Computed values

Compound, Symmetry, Functional, Result
BiTiNbO6, P-31c, r²SCAN, average volume of bismuth atoms by Bader partitioning 17.7 Å^3; average volume of titanium atoms by Bader partitioning 6.8 Å^3; average volume of niobium atoms by Bader partitioning 8.9 Å^3; average volume of oxygen atoms by Bader partitioning 13.8 Å^3
Nb₅Rh, Cmmm, r²SCAN, average volume of niobium atoms by Bader partitioning 16.5 Å^3; average volume of rhodium atoms by Bader partitioning 20.6 Å^3
Ag₂MgP₂S₆, C2/c, r²SCAN, average volume of silver atoms by Bader partitioning 21.9 Å^3; average volume of magnesium atoms by Bader partitioning 5.9 Å^3; average volume of phosphorus atoms by Bader partitioning 11.4 Å^3; average volume of sulfur atoms by Bader partitioning 27.4 Å^3
C₁₄H₁₅BrN₂O₂, C2, r²SCAN+rVV10, average volume of carbon atoms by Bader partitioning 9.2 Å^3; average volume of hydrogen atoms by Bader partitioning 6.2 Å^3; average volume of oxygen atoms by Bader partitioning 16.9 Å^3; average volume of nitrogen atoms by Bader partitioning 12.5 Å^3; average volume of bromine atoms by Bader partitioning 35.5 Å^3
Ba₂Pd₆SnP, R-3m, r²SCAN, average volume of barium atoms by Bader partitioning 27.0 Å^3; average volume of palladium atoms by Bader partitioning 21.7 Å^3; average volume of tin atoms by Bader partitioning 22.1 Å^3; average volume of phosphorus atoms by Bader partitioning 15.5 Å^3
KUH₂Br₈, P-1, r²SCAN+rVV10, average volume of potassium atoms by Bader partitioning 23.1 Å^3; average volume of uranium atoms by Bader partitioning 18.6 Å^3; average volume of hydrogen atoms by Bader partitioning 5.3 Å^3; average volume of bromine atoms by Bader partitioning 40.1 Å^3
BaTiF6, Fm-3m, r²SCAN, average volume of barium atoms by Bader partitioning 26.6 Å^3; average volume of titanium atoms by Bader partitioning 6.5 Å^3; average volume of fluorine atoms by Bader partitioning 17.1 Å^3
Rb2BeHfSe4, Fddd, r²SCAN+rVV10, average volume of rubidium atoms by Bader partitioning 30.5 Å^3; average volume of beryllium atoms by Bader partitioning 2.5 Å^3; average volume of hafnium atoms by Bader partitioning 15.6 Å^3; average volume of selenium atoms by Bader partitioning 42.6 Å^3
SrLaIn₆, P4/mmm, r²SCAN, average volume of strontium atoms by Bader partitioning 19.1 Å^3; average volume of lanthanum atoms by Bader partitioning 24.1 Å^3; average volume of indium atoms by Bader partitioning 29.5 Å^3
ZrCrP, Pnma, r²SCAN, average volume of zirconium atoms by Bader partitioning 14.2 Å^3; average volume of chromium atoms by Bader partitioning 12.4 Å^3; average volume of phosphorus atoms by Bader partitioning 19.6 Å^3
LaPtZn4, Pmma, r²SCAN, average volume of lanthanum atoms by Bader partitioning 22.9 Å^3; average volume of platinum atoms by Bader partitioning 23.2 Å^3; average volume of zinc atoms by Bader partitioning 16.8 Å^3
Sr₃Zn₃In₂, Cmcm, r²SCAN, average volume of strontium atoms by Bader partitioning 22.1 Å^3; average volume of zinc atoms by Bader partitioning 29.6 Å^3; average volume of indium atoms by Bader partitioning 33.9 Å^3
Nb₂RhPt, P4/mmm, r²SCAN, average volume of niobium atoms by Bader partitioning 13.4 Å^3; average volume of rhodium atoms by Bader partitioning 17.0 Å^3; average volume of platinum atoms by Bader partitioning 19.8 Å^3
Fr₂PdC₂, P-3m1, r²SCAN, average volume of francium atoms by Bader partitioning 44.2 Å^3; average volume of palladium atoms by Bader partitioning 30.6 Å^3; average volume of carbon atoms by Bader partitioning 17.3 Å^3
PrBe13, Fm-3c, r²SCAN, average volume of praseodymium atoms by Bader partitioning 18.9 Å^3; average volume of beryllium atoms by Bader partitioning 9.2 Å^3
Sb₂O₃, P2₁2₁2₁, r²SCAN, average volume of antimony atoms by Bader partitioning 20.9 Å^3; average volume of oxygen atoms by Bader partitioning 15.0 Å^3